With r2SCAN meta-GGA, we obtain for AlHo3C3 (space group No. 62) a unit cell volume (28 atoms) of 427.8 Å³ and a volume per atom of 15.28 Å³.
With DFT (PBE), we obtain for GaInAsSb (space group No. 25) a unit cell volume of 119.0 Å³ and a number of atoms in the cell of 4.
Calculations on Al2CuTa (space group No. 123) with MS1 yield a unit cell volume (4 atoms) of 58.36 Å³.
Calculations on ThGeN (space group No. 11) with r2SCAN meta-GGA yield a conventional cell volume of 122.6 Å³, a number of atoms in the cell of 6 and a volume per atom of 20.44 Å³.
With PET-OMat-S (machine-learned potential), we obtain for GaAlRh2Ge (space group No. 8) a cell volume (Z = 2) of 158.5 Å³.
With PET-OMAD-S (machine-learned potential), we obtain for Ga2InAs2P (space group No. 8) a volume of the conventional unit cell (12 atoms) of 283.6 Å³.
With HSE06 hybrid DFT, we obtain for Al12Cr (space group No. 204) a cell volume of 415.9 Å³, a number of atoms in the cell of 26 and a volume per atom of 16.00 Å³.
Calculations on Mn2ZrTe4 (space group P21/m) with r2SCAN+rVV10 yield a unit-cell volume of 367.1 Å³ and a number of formula units Z of 2.
Calculations on MoTa5 (space group No. 10) with BEEF-vdW yield a volume of the unit cell of 107.4 Å³, a number of formula units Z of 1 and a volume per atom of 17.89 Å³.
Calculations on PdSi2 (space group Pnnm) with r2SCAN+rVV10 yield a volume of the unit cell (6 atoms) of 94.30 Å³.
Calculations on BiAu2K3CsSb (space group No. 6) with r2SCAN meta-GGA yield a unit cell volume (Z = 1) of 296.5 Å³ and a volume per atom of 37.07 Å³.
With PET-OMat-S (machine-learned potential), we obtain for CsCl-type RuV a unit-cell volume (2 atoms) of 27.16 Å³.